AM05+SOC run on Co₂IrNb (No. 225) finished: average DOS within approximately ±0.2 eV of the Fermi level = 2.045 states/eV per atom, maximum local spin moment = 1.027 Bohr magnetons, largest orbital moment magnitude on any atom = 0.139 Bohr magnetons
DFT-PBEsol run on P₂PtU (No. 129) finished: average DOS within approximately ±0.2 eV of the Fermi level = 1.188 states/eV per atom, spin polarization around the Fermi energy = 52.44 %, isotropic shear modulus μ (Hill approximation) = 56.40 GPa, E_Hill = 152.0 GPa, c11 = 237.6 GPa, c12 = 194.9 GPa
DFT (r2SCAN) run on Al₃Fe₂Pt (No. 123) finished: average DOS within approximately ±0.2 eV of the Fermi level = 0.677 states/eV per atom, spin polarization around the Fermi energy = -33.62 %, maximum local spin moment = 0.148 Bohr magnetons
WC run on Hg₂MgO₃ (No. 71) (remark: doubtful: it relaxed to a cell whose proportions differ from the given one's by over 8%) finished: average DOS within approximately ±0.2 eV of the Fermi level = 0.184 states/eV per atom
DFT-PBEsol run on B₂DyFe₃ (No. 191), under +4.5% shear between [112̄0] and [0001] finished: average DOS within approximately ±0.2 eV of the Fermi level = 1.441 states/eV per atom, spin polarization around the Fermi energy = -61.28 %, maximum local spin moment = 4.788 Bohr magnetons, energy relative to the unstrained structure = 9.727 meV atom⁻¹, τ_shear = 6.478 GPa
hybrid DFT (HSE06) run on In₂NiPd (No. 123), under +2.25% shear between [001] and [100] finished: average DOS within approximately ±0.2 eV of the Fermi level = 0.324 states/eV per atom, Fermi-surface average of vF = 9.500 10⁵ m/s, energy relative to the unstrained structure = 1.704 meV atom⁻¹, τ_shear = 1.362 GPa
DFT (r2SCAN) run on CoMo₄Ta (No. 65), fixed TiTaMo₄ cell finished: average DOS within approximately ±0.2 eV of the Fermi level = 0.785 states/eV per atom, spin polarization around the Fermi energy = 13.95 %, maximum local spin moment = 1.989 Bohr magnetons
TM run on IPtSr₂ (No. 11) finished: average DOS within approximately ±0.2 eV of the Fermi level = 0.427 states/eV per atom
DFT-PBEsol run on RuIrO4 (I41md), (100) surface, 9.5 Å film finished: average DOS within approximately ±0.2 eV of the Fermi level = 0.647 states/eV per atom
hybrid DFT (HSE06) run on LaRhSn₃ (No. 107), (100) surface plane, d_slab = 7.1 Å (remark: doubtful) finished: average DOS within approximately ±0.2 eV of the Fermi level = 0.406 states/eV per atom
DFT (LDA) run on NZn₄ (No. 221) finished: average DOS within approximately ±0.2 eV of the Fermi level = 0.310 states/eV per atom
DFT-PBEsol run on MoV₃ (No. 63), (110) surface plane, d_slab = 4.9 Å finished: average DOS within approximately ±0.2 eV of the Fermi level = 1.123 states/eV per atom